{"compound": "AgCuF₆", "space_group": "P312", "method": "DFT-PBEsol", "unit cell volume (8 atoms) [Å³]": 96.08, "volume per atom [Å³]": 12.01}
{"compound": "antifluorite Na₂Se", "method": "AM05", "unit cell volume (12 atoms) [Å³]": 316.8}
{"compound": "Zr2AlN", "space_group": "R3m", "method": "MACE-MPA-0 (machine-learned potential)", "unit cell volume (hexagonal axes, Z = 3) [Å³]": 197.1}
{"compound": "rock-salt TaC", "method": "DFT (LDA)", "unit cell volume [Å³]": 86.00, "number of atoms in the cell": 8, "volume per atom [Å³]": 10.75}
{"compound": "CaLa₃Sn₂", "space_group": "Ibam", "method": "DFT-r2SCAN", "unit cell volume [Å³]": 816.5, "number of formula units Z": 4, "volume per atom [Å³]": 34.02}
{"compound": "FeNiB", "space_group": "P4/mbm", "method": "DFT-r2SCAN", "unit cell volume (12 atoms) [Å³]": 106.3}
{"compound": "Y₂CdWO₇", "space_group": "Cmcm", "method": "DFT-r2SCAN", "unit cell volume (44 atoms) [Å³]": 583.4}
{"compound": "GeSb₂S₄", "space_group": "I-4m2", "method": "SevenNet-l3i5 (machine-learned potential)", "unit cell volume [Å³]": 332.6, "number of atoms in the cell": 14}
{"compound": "BaMnAlIn₂", "space_group": "P4/mmm", "method": "DFT-r2SCAN", "unit cell volume (Z = 1) [Å³]": 124.2, "volume per atom [Å³]": 24.84}
{"compound": "NaCaBr3Cl2", "space_group": "Pnma", "method": "DFT-r2SCAN", "unit cell volume (28 atoms) [Å³]": 880.0}
{"compound": "Ru₂Cu₅Al₅", "space_group": "R3", "method": "DFT-PBE", "unit cell volume (hexagonal axes) [Å³]": 489.7, "number of atoms in the cell": 36}
{"compound": "CsYO₂", "space_group": "P6₃/mmc", "method": "DFT-r2SCAN", "unit cell volume [Å³]": 147.7, "number of atoms in the cell": 8}
{"compound": "TiTaRe₂", "space_group": "Pmmm", "method": "MS-PBEl", "unit cell volume (Z = 1) [Å³]": 61.66}
{"compound": "Ni₂Pd₅Te", "space_group": "C2/m", "method": "DFT-r2SCAN", "unit cell volume [Å³]": 482.6, "number of formula units Z": 4}
{"compound": "LaZnSi", "space_group": "P6₃/mmc", "method": "DFT (LDA)", "unit cell volume [Å³]": 128.2, "number of formula units Z": 2, "volume per atom [Å³]": 21.36}
{"compound": "SiGeO₄", "space_group": "Cmmm", "method": "DFT-PBEsol", "unit cell volume [Å³]": 105.1, "number of formula units Z": 2, "volume per atom [Å³]": 8.756}
{"compound": "LuScO2", "space_group": "R-3m", "method": "DFT-HSE06", "unit cell volume (hexagonal axes) [Å³]": 191.9, "number of formula units Z": 3}
{"compound": "Zn₂Sn₃O₈", "space_group": "C2/m", "method": "DFT-r2SCAN", "unit cell volume (26 atoms) [Å³]": 321.1, "volume per atom [Å³]": 12.35}
{"compound": "InAs", "method": "DFT-r2SCAN", "unit cell volume (8 atoms) [Å³]": 227.9, "volume per atom [Å³]": 28.49}
{"compound": "Fe₂Rh", "space_group": "Fd-3m", "method": "DFT-r2SCAN", "unit cell volume [Å³]": 305.6, "number of atoms in the cell": 24}
{"compound": "NaCuF3", "space_group": "Pnma", "method": "DFT-HSE06", "unit cell volume (Z = 4) [Å³]": 240.6, "volume per atom [Å³]": 12.03}
{"compound": "Cu₄AlSi", "space_group": "Amm2", "method": "DFT-r2SCAN", "unit cell volume [Å³]": 144.1, "number of atoms in the cell": 12}
{"compound": "Ba5Tl2In3Bi", "space_group": "P-6m2", "method": "DFT-r2SCAN", "unit cell volume (11 atoms) [Å³]": 402.6, "volume per atom [Å³]": 36.60}
{"compound": "NaZnAs", "space_group": "P4/nmm", "method": "revPBE", "unit cell volume [Å³]": 129.4, "number of formula units Z": 2}